DFT results

According to DFT-r2SCAN, orthorhombic MnPt6Zn5 in Cmmm, orthorhombic has a bulk elastic modulus of 193 GPa. According to DFT-HSE06, tetragonal Cs2PdH2 in I4/mmm, tetragonal has a bulk elastic modulus of 13 GPa. According to r2SCAN+U, monoclinic CaV2(PO4)2 in C2/c, monoclinic has a bulk elastic modulus of 93 GPa. At the DFT (LDA) level, pyrite-type RuO2 shows a bulk elastic modulus of 339 GPa. When RuO2 (Pa-3) is measured, the bulk modulus is 399 GPa (cubic Pa-3). According to DFT-r2SCAN, orthorhombic Ti3Pd2Pt3 in Immm, orthorhombic has a bulk elastic modulus of 201 GPa. At the DFT-r2SCAN level, trigonal Ba3Ge6O9N4 in P3, trigonal shows a bulk elastic modulus of 76 GPa. According to DFT-r2SCAN, monoclinic Li2ZnGeO4 in Pc, monoclinic has a bulk elastic modulus of 91 GPa. At the r2SCAN+rVV10 level, orthorhombic Na2AuAs in Cmcm, orthorhombic shows a bulk elastic modulus of 36 GPa.